Calculations on YBiFe6(BO3)8 [#3] with r2SCAN+U shifted to the HSE06 gap yield a direct-transition absorption onset at α = 1 × 10⁴ cm⁻¹ of 3.67 eV, a calculated onset–gap separation (E_onset − E_gap) of 0.13 eV, a direct-transition absorption onset at α = 10 × 10⁴ cm⁻¹ of 4.02 eV, an α_direct at λ = 589 nm of 0.00 per μm and an ideal solar cell efficiency for a 0.5 μm thick absorber with direct absorption only of 0.7 %.

With r2SCAN shifted to the HSE06 gap, we obtain for NaNpO(PO4) [#15] a direct-transition absorption onset at α = 1 × 10⁴ cm⁻¹ of 3.49 eV, a calculated onset–gap separation (E_onset − E_gap) of 0.28 eV, a direct-transition absorption onset at α = 10 × 10⁴ cm⁻¹ of 3.79 eV, an α_direct at λ = 589 nm of 0.00 per μm and an ideal solar cell efficiency for a 0.5 μm thick absorber with direct absorption only of 1.4 %.

Calculations on YbSiN2 [#14] with r2SCAN shifted to the HSE06 gap yield a direct-transition absorption onset at α = 1 × 10⁴ cm⁻¹ of 2.92 eV, a calculated onset–gap separation (E_onset − E_gap) of 0.16 eV, a direct-transition absorption onset at α = 10 × 10⁴ cm⁻¹ of 3.06 eV, an α_direct at λ = 589 nm of 0.00 per μm and an ideal solar cell efficiency for a 0.5 μm thick absorber with direct absorption only of 5.4 %.

With r2SCAN+rVV10 shifted to the HSE06 gap, we obtain for C4H16ClN8NpO6 [#15] a direct-transition absorption onset at α = 1 × 10⁴ cm⁻¹ of 6.17 eV, a calculated onset–gap separation (E_onset − E_gap) of 1.93 eV, a direct-transition absorption onset at α = 10 × 10⁴ cm⁻¹ of 7.79 eV, an α_direct at λ = 589 nm of 0.00 per μm and an ideal solar cell efficiency for a 0.5 μm thick absorber with direct absorption only of 0.0 %.

With r2SCAN+rVV10 shifted to the HSE06 gap, we obtain for C10H11N3O4 [P-1] a direct-transition absorption onset at α = 1 × 10⁴ cm⁻¹ of 3.98 eV, a calculated onset–gap separation (E_onset − E_gap) of 0.07 eV, a direct-transition absorption onset at α = 10 × 10⁴ cm⁻¹ of 3.98 eV, an α_direct at λ = 589 nm of 0.00 per μm and an ideal solar cell efficiency for a 0.5 μm thick absorber with direct absorption only of 0.0 %.

With r2SCAN+rVV10 shifted to the HSE06 gap, we obtain for PmSI [#166] (remark: 4f levels left out) a direct-transition absorption onset at α = 1 × 10⁴ cm⁻¹ of 3.62 eV, a calculated onset–gap separation (E_onset − E_gap) of 0.34 eV, a direct-transition absorption onset at α = 10 × 10⁴ cm⁻¹ of 4.18 eV, an α_direct at λ = 589 nm of 0.00 per μm and an ideal solar cell efficiency for a 0.5 μm thick absorber with direct absorption only of 0.7 %.

With r2SCAN+rVV10 shifted to the HSE06 gap, we obtain for SeOF2 (selenium oxydifluoride) [#29] a direct-transition absorption onset at α = 1 × 10⁴ cm⁻¹ of 5.71 eV, a calculated onset–gap separation (E_onset − E_gap) of 0.21 eV, a direct-transition absorption onset at α = 10 × 10⁴ cm⁻¹ of 5.99 eV, an α_direct at λ = 589 nm of 0.00 per μm and an ideal solar cell efficiency for a 0.5 μm thick absorber with direct absorption only of 0.0 %.

With r2SCAN shifted to the HSE06 gap, we obtain for EuB12H12 [#159] a direct-transition absorption onset at α = 1 × 10⁴ cm⁻¹ of 4.66 eV, a calculated onset–gap separation (E_onset − E_gap) of 0.00 eV, a direct-transition absorption onset at α = 10 × 10⁴ cm⁻¹ of 4.70 eV, an α_direct at λ = 589 nm of 0.00 per μm and an ideal solar cell efficiency for a 0.5 μm thick absorber with direct absorption only of 0.0 %.

With r2SCAN+rVV10 shifted to the HSE06 gap, we obtain for baylissite (K2Mg(CO3)2·4H2O) a direct-transition absorption onset at α = 1 × 10⁴ cm⁻¹ of 7.87 eV, a calculated onset–gap separation (E_onset − E_gap) of 1.08 eV, a direct-transition absorption onset at α = 10 × 10⁴ cm⁻¹ of 8.65 eV, an α_direct at λ = 589 nm of 0.00 per μm and an ideal solar cell efficiency for a 0.5 μm thick absorber with direct absorption only of 0.0 %.

With r2SCAN+U shifted to the HSE06 gap, we obtain for PbFe3(CO3)4 [C2] a direct-transition absorption onset at α = 1 × 10⁴ cm⁻¹ of 3.89 eV, a calculated onset–gap separation (E_onset − E_gap) of 0.22 eV, a direct-transition absorption onset at α = 10 × 10⁴ cm⁻¹ of 5.56 eV, an α_direct at λ = 589 nm of 0.00 per μm and an ideal solar cell efficiency for a 0.5 μm thick absorber with direct absorption only of 0.2 %.

With r2SCAN shifted to the HSE06 gap + SOC, we obtain for K2Pb2Ti2O7 [P-3] a direct-transition absorption onset at α = 1 × 10⁴ cm⁻¹ of 4.15 eV, a calculated onset–gap separation (E_onset − E_gap) of 0.17 eV, a direct-transition absorption onset at α = 10 × 10⁴ cm⁻¹ of 4.52 eV, an α_direct at λ = 589 nm of 0.00 per μm and an ideal solar cell efficiency for a 0.5 μm thick absorber with direct absorption only of 0.0 %.

With r2SCAN shifted to the HSE06 gap, we obtain for Y2ScSbO7 [#74] a direct-transition absorption onset at α = 1 × 10⁴ cm⁻¹ of 5.24 eV, a calculated onset–gap separation (E_onset − E_gap) of 0.50 eV, a direct-transition absorption onset at α = 10 × 10⁴ cm⁻¹ of 6.07 eV, an α_direct at λ = 589 nm of 0.00 per μm and an ideal solar cell efficiency for a 0.5 μm thick absorber with direct absorption only of 0.0 %.

Calculations on talc-1A (Mg3Si4O10(OH)2) with r2SCAN+rVV10 shifted to the HSE06 gap yield a direct-transition absorption onset at α = 1 × 10⁴ cm⁻¹ of 7.34 eV, a calculated onset–gap separation (E_onset − E_gap) of 0.04 eV, a direct-transition absorption onset at α = 10 × 10⁴ cm⁻¹ of 8.88 eV, an α_direct at λ = 589 nm of 0.00 per μm and an ideal solar cell efficiency for a 0.5 μm thick absorber with direct absorption only of 0.0 %.

With r2SCAN shifted to the HSE06 gap, we obtain for KTbCu2F8 [I422] (remark: 4f levels left out) a direct-transition absorption onset at α = 1 × 10⁴ cm⁻¹ of 5.64 eV, a calculated onset–gap separation (E_onset − E_gap) of 0.06 eV, a direct-transition absorption onset at α = 10 × 10⁴ cm⁻¹ of 5.79 eV, an α_direct at λ = 589 nm of 0.00 per μm and an ideal solar cell efficiency for a 0.5 μm thick absorber with direct absorption only of 0.0 %.

With r2SCAN shifted to the HSE06 gap, we obtain for Na2OsO5(O2) [#4] a direct-transition absorption onset at α = 1 × 10⁴ cm⁻¹ of 3.11 eV, a calculated onset–gap separation (E_onset − E_gap) of 0.13 eV, a direct-transition absorption onset at α = 10 × 10⁴ cm⁻¹ of 3.77 eV, an α_direct at λ = 589 nm of 0.00 per μm and an ideal solar cell efficiency for a 0.5 μm thick absorber with direct absorption only of 2.9 %.

With r2SCAN+rVV10 shifted to the HSE06 gap, we obtain for Rb4GeS4 [#137] a direct-transition absorption onset at α = 1 × 10⁴ cm⁻¹ of 3.99 eV, a calculated onset–gap separation (E_onset − E_gap) of 0.39 eV, a direct-transition absorption onset at α = 10 × 10⁴ cm⁻¹ of 4.35 eV, an α_direct at λ = 589 nm of 0.00 per μm and an ideal solar cell efficiency for a 0.5 μm thick absorber with direct absorption only of 0.1 %.

With r2SCAN shifted to the HSE06 gap, we obtain for KAsO3 (potassium metaarsenate) [#60] a direct-transition absorption onset at α = 1 × 10⁴ cm⁻¹ of 5.68 eV, a calculated onset–gap separation (E_onset − E_gap) of 0.36 eV, a direct-transition absorption onset at α = 10 × 10⁴ cm⁻¹ of 6.29 eV, an α_direct at λ = 589 nm of 0.00 per μm and an ideal solar cell efficiency for a 0.5 μm thick absorber with direct absorption only of 0.0 %.

Calculations on GaAlS3 [#62] with r2SCAN shifted to the HSE06 gap yield a direct-transition absorption onset at α = 1 × 10⁴ cm⁻¹ of 4.27 eV, a calculated onset–gap separation (E_onset − E_gap) of 0.45 eV, a direct-transition absorption onset at α = 10 × 10⁴ cm⁻¹ of 4.62 eV, an α_direct at λ = 589 nm of 0.00 per μm and an ideal solar cell efficiency for a 0.5 μm thick absorber with direct absorption only of 0.0 %.

Calculations on Sr4LaO(BO3)3 [#8] with r2SCAN shifted to the HSE06 gap yield a direct-transition absorption onset at α = 1 × 10⁴ cm⁻¹ of 6.53 eV, a calculated onset–gap separation (E_onset − E_gap) of 0.81 eV, a direct-transition absorption onset at α = 10 × 10⁴ cm⁻¹ of 6.99 eV, an α_direct at λ = 589 nm of 0.00 per μm and an ideal solar cell efficiency for a 0.5 μm thick absorber with direct absorption only of 0.0 %.

With r2SCAN+U shifted to the HSE06 gap, we obtain for NiNb2O6 (nickel(II) niobate) [#136] a direct-transition absorption onset at α = 1 × 10⁴ cm⁻¹ of 3.80 eV, a calculated onset–gap separation (E_onset − E_gap) of 0.21 eV, a direct-transition absorption onset at α = 10 × 10⁴ cm⁻¹ of 4.20 eV, an α_direct at λ = 589 nm of 0.00 per μm and an ideal solar cell efficiency for a 0.5 μm thick absorber with direct absorption only of 0.3 %.

Calculations on Ca2Mg(CO3)3 [#159] with r2SCAN shifted to the HSE06 gap yield a direct-transition absorption onset at α = 1 × 10⁴ cm⁻¹ of 7.21 eV, a calculated onset–gap separation (E_onset − E_gap) of 0.52 eV, a direct-transition absorption onset at α = 10 × 10⁴ cm⁻¹ of 8.37 eV, an α_direct at λ = 589 nm of 0.00 per μm and an ideal solar cell efficiency for a 0.5 μm thick absorber with direct absorption only of 0.0 %.

Calculations on Rb2LiNd(BO3)2 [Pbcm] with r2SCAN shifted to the HSE06 gap (remark: 4f levels left out) yield a direct-transition absorption onset at α = 1 × 10⁴ cm⁻¹ of 6.65 eV, a calculated onset–gap separation (E_onset − E_gap) of 0.60 eV, a direct-transition absorption onset at α = 10 × 10⁴ cm⁻¹ of 7.53 eV, an α_direct at λ = 589 nm of 0.00 per μm and an ideal solar cell efficiency for a 0.5 μm thick absorber with direct absorption only of 0.0 %.

With r2SCAN shifted to the HSE06 gap, we obtain for La2Hf2O5Se2 [#139] a direct-transition absorption onset at α = 1 × 10⁴ cm⁻¹ of 3.23 eV, a calculated onset–gap separation (E_onset − E_gap) of 0.46 eV, a direct-transition absorption onset at α = 10 × 10⁴ cm⁻¹ of 4.29 eV, an α_direct at λ = 589 nm of 0.00 per μm and an ideal solar cell efficiency for a 0.5 μm thick absorber with direct absorption only of 2.2 %.

With r2SCAN+rVV10 shifted to the HSE06 gap, we obtain for Hg3ZnCl8 [#166] a direct-transition absorption onset at α = 1 × 10⁴ cm⁻¹ of 4.01 eV, a calculated onset–gap separation (E_onset − E_gap) of 0.61 eV, a direct-transition absorption onset at α = 10 × 10⁴ cm⁻¹ of 4.56 eV, an α_direct at λ = 589 nm of 0.00 per μm and an ideal solar cell efficiency for a 0.5 μm thick absorber with direct absorption only of 0.2 %.